First-principles data

C12H12CdO6 (C2/c)
functional: r2SCAN+rVV10
elastic constant (C11): 47.8 GPa
elastic constant (C12): 15.1 GPa
elastic constant (C13): 10.2 GPa
elastic constant (C22): 22.9 GPa
elastic constant (C23): 12.0 GPa
elastic constant (C33): 18.4 GPa

C6H16Cu2F4N2O6P2 (P21/c)
functional: r2SCAN+rVV10
elastic constant (C11): 60.9 GPa
elastic constant (C12): 21.1 GPa
elastic constant (C13): 31.1 GPa
elastic constant (C22): 46.1 GPa
elastic constant (C23): 17.7 GPa
elastic constant (C33): 40.5 GPa

Ni₂P₂Zn (C2/m)
functional: r2SCAN meta-GGA
elastic constant (C46): -7.6 GPa

δ-B₃LaO₆
functional: r2SCAN meta-GGA
elastic constant (C11): 372 GPa
elastic constant (C12): 71.4 GPa
elastic constant (C13): 103 GPa
elastic constant (C22): 380 GPa
elastic constant (C23): 107 GPa
elastic constant (C33): 330 GPa

AuPd₆Zr (P4/mmm)
functional: r2SCAN meta-GGA
elastic constant (C11): 274 GPa
elastic constant (C12): 101 GPa
elastic constant (C13): 158 GPa
elastic constant (C33): 229 GPa
elastic constant (C44): 87.9 GPa
elastic constant (C66): 31.2 GPa

Zn2Pt3O8 (C2/m)
functional: r2SCAN meta-GGA
remark: elastically unstable
elastic constant (C11): 154 GPa
elastic constant (C12): 83.2 GPa
elastic constant (C13): 135 GPa
elastic constant (C22): 299 GPa
elastic constant (C23): 119 GPa
elastic constant (C33): 310 GPa

Ge₂La₂Pt (C2/m)
functional: r2SCAN meta-GGA
elastic constant (C11): 129 GPa
elastic constant (C12): 51.0 GPa
elastic constant (C13): 52.8 GPa
elastic constant (C22): 145 GPa
elastic constant (C23): 62.4 GPa
elastic constant (C33): 117 GPa

Nb₄Pt₅Sn₅ (I4̄)
functional: r2SCAN meta-GGA
elastic constant (C16): -11.5 GPa

CaO₃Sn (Imma)
functional: r2SCAN meta-GGA
elastic constant (C11): 287 GPa
elastic constant (C12): 85.3 GPa
elastic constant (C13): 115 GPa
elastic constant (C22): 282 GPa
elastic constant (C23): 114 GPa
elastic constant (C33): 327 GPa

In2Nb3S6 (R32)
functional: r2SCAN+rVV10
elastic constant (C11): 151 GPa
elastic constant (C12): 39.6 GPa
elastic constant (C13): 9.6 GPa
elastic constant (C33): 27.5 GPa
elastic constant (C44): 16.6 GPa
elastic constant (C14): 0.9 GPa

ZrPdAu4 (C2/m)
functional: r2SCAN meta-GGA
elastic constant (C11): 236 GPa
elastic constant (C12): 130 GPa
elastic constant (C13): 134 GPa
elastic constant (C22): 229 GPa
elastic constant (C23): 116 GPa
elastic constant (C33): 257 GPa

CuO₁₆W₄Zn₃ (P2)
functional: r2SCAN meta-GGA
remark: elastically unstable
elastic constant (C46): -29.2 GPa

As₂HgO₆ (P3̄1m)
functional: r2SCAN meta-GGA
elastic constant (C11): 320 GPa
elastic constant (C12): 151 GPa
elastic constant (C13): 79.1 GPa
elastic constant (C33): 165 GPa
elastic constant (C44): 17.4 GPa
elastic constant (C15): -0.4 GPa

CoRuZnGe (F-43m)
functional: r2SCAN meta-GGA
elastic constant (C11): 284 GPa
elastic constant (C12): 136 GPa
elastic constant (C44): 92.8 GPa

O₈Sr₂Te₃ (C2/c)
functional: r2SCAN meta-GGA
elastic constant (C44): 4.1 GPa
elastic constant (C55): 8.1 GPa
elastic constant (C66): 9.9 GPa
elastic constant (C15): 6.4 GPa
elastic constant (C25): 6.0 GPa
elastic constant (C35): -6.3 GPa

ZnCl2 (P42/nmc)
functional: r2SCAN+rVV10
elastic constant (C11): 63.6 GPa
elastic constant (C12): 3.0 GPa
elastic constant (C13): 14.2 GPa
elastic constant (C33): 20.7 GPa
elastic constant (C44): 11.0 GPa
elastic constant (C66): 4.3 GPa

C₄IrLa₃ (C2/m)
functional: r2SCAN meta-GGA
elastic constant (C11): 258 GPa
elastic constant (C12): 41.3 GPa
elastic constant (C13): 78.1 GPa
elastic constant (C22): 156 GPa
elastic constant (C23): 69.3 GPa
elastic constant (C33): 132 GPa

Ge₂O₇Y₂ (P4₃2₁2)
functional: r2SCAN meta-GGA
elastic constant (C11): 264 GPa
elastic constant (C12): 92.6 GPa
elastic constant (C13): 83.8 GPa
elastic constant (C33): 279 GPa
elastic constant (C44): 42.4 GPa
elastic constant (C66): 55.5 GPa

Al₈O₁₄Si (Pmc2₁)
functional: r2SCAN meta-GGA
elastic constant (C44): 65.6 GPa
elastic constant (C55): 70.1 GPa
elastic constant (C66): 91.6 GPa

F₄InTi (C2/c)
functional: r2SCAN+U
elastic constant (C44): 44.4 GPa
elastic constant (C55): 20.4 GPa
elastic constant (C66): 21.2 GPa
elastic constant (C15): 3.4 GPa
elastic constant (C25): -2.2 GPa
elastic constant (C35): -9.6 GPa

BaSrVF6 (P-31c)
functional: r2SCAN+U
elastic constant (C11): 81.6 GPa
elastic constant (C12): 52.1 GPa
elastic constant (C13): 46.9 GPa
elastic constant (C33): 49.0 GPa
elastic constant (C44): 29.1 GPa
elastic constant (C15): 5.0 GPa

Heusler Ru2MnSi (Fm-3m)
functional: r2SCAN meta-GGA
elastic constant (C11): 431 GPa
elastic constant (C12): 171 GPa
elastic constant (C44): 154 GPa

CMo₂SiY (Cmcm)
functional: r2SCAN meta-GGA
elastic constant (C11): 188 GPa
elastic constant (C12): 164 GPa
elastic constant (C13): 121 GPa
elastic constant (C22): 324 GPa
elastic constant (C23): 140 GPa
elastic constant (C33): 299 GPa

YZn₄ (Cmcm)
functional: r2SCAN meta-GGA
elastic constant (C44): 45.2 GPa
elastic constant (C55): 47.9 GPa
elastic constant (C66): 36.3 GPa